First-principles data

GAM run on Ca6SiGe5 in C2 finished: cell volume V = 614.2 Å³, number of atoms in the cell = 24, volume per atom = 25.59 Å³